Task: estimate the DFT (PBEsol) result for BiIn3Au2 (R3m).
Answer: unit cell volume (hexagonal axes, Z = 3) 443.9 Å³

Q: What does r2SCAN+D3(BJ) give for YTlSe3 (R3m)?
A: The unit cell volume (hexagonal axes, 15 atoms) is 438.3 Å³.

Q: What does DFT (r2SCAN) give for TiZr3O6S2 (Pm)?
A: The unit cell volume is 173.2 Å³ and the number of atoms in the cell is 12.

Q: What does DFT (r2SCAN) give for Pt2MgY (Fm-3m)?
A: The unit cell volume is 299.4 Å³ and the number of atoms in the cell is 16.

Q: What does r2SCAN+rVV10 give for MnBr2Cl (Ama2)?
A: The unit cell volume is 416.9 Å³ and the number of formula units Z is 4.

Q: What does DFT (r2SCAN) give for Al2Mg9P8 (Cc)?
A: The unit cell volume (Z = 4) is 1650 Å³.

Q: What does DFT (r2SCAN) give for TaVCN (P-6)?
A: The unit cell volume (12 atoms) is 128.4 Å³.

Task: estimate the DFT (PBEsol) result for Pb2Co2Ba (I4/mmm).
Answer: unit cell volume (Z = 2) 234.0 Å³

Q: What does DFT (r2SCAN) give for AuPtPd (P3m1)?
A: The unit cell volume is 47.58 Å³ and the number of formula units Z is 1.

Q: What does r2SCAN+U give for Ni9Li36Ge2O31 (C2)?
A: The unit cell volume (Z = 2) is 1407 Å³.

Task: estimate the r2SCANh result for Al4CdS7 (C2).
Answer: unit cell volume (24 atoms) 531.1 Å³

Task: estimate the DFT (r2SCAN) result for Sn3Sc5 (P6_3/mcm).
Answer: unit cell volume 374.6 Å³ and number of atoms in the cell 16

Task: estimate the PET-MAD-S 1.6+D3(BJ) (machine-learned potential) result for AuAgRb2Te2 (P-6m2).
Answer: unit cell volume 197.9 Å³ and number of atoms in the cell 6

Task: estimate the DFT (PBE) result for MgSrOTe (Cmcm).
Answer: unit cell volume (16 atoms) 375.4 Å³ and volume per atom 23.47 Å³

Q: What does r2SCAN+D3(BJ) give for rocksalt strontium selenide (Fm-3m)?
A: The unit cell volume is 243.2 Å³ and the number of formula units Z is 4.

Task: estimate the PBEsol+D3(BJ) result for AlKSe2 (C2/c).
Answer: unit cell volume 434.0 Å³ and number of formula units Z 4

Task: estimate the hybrid DFT (HSE06) result for NbTi8La8Sb7O48 (P312).
Answer: unit cell volume 974.2 Å³, number of formula units Z 1 and volume per atom 13.53 Å³

Q: What does DFT (PBEsol) give for ZnCuPdCa (R3m)?
A: The unit cell volume (hexagonal axes, Z = 3) is 227.8 Å³.

Q: What does DFT (r2SCAN) give for NaMg2InSeS3 (Cm)?
A: The unit cell volume is 406.8 Å³, the number of formula units Z is 2 and the volume per atom is 25.42 Å³.

Q: What does DFT (PBEsol) give for Al2CuAg (Fm-3m)?
A: The unit cell volume (16 atoms) is 232.7 Å³.

Q: What does rev-vdW-DF2 give for zinc(II) hydroxide (P2_1)?
A: The unit cell volume (Z = 2) is 86.40 Å³.

Q: What does DFT (LDA) give for MgCaRb2F6 (Fm-3m)?
A: The unit cell volume (Z = 4) is 583.7 Å³ and the volume per atom is 14.59 Å³.

Task: estimate the DFT (PBEsol) result for vacancy-ordered double perovskite Cs2SnBr6 (Fm-3m).
Answer: unit cell volume (36 atoms) 1261 Å³

Q: What does DFT (r2SCAN) give for V2Sr3O6 (I4/mmm)?
A: The unit cell volume (Z = 2) is 299.2 Å³.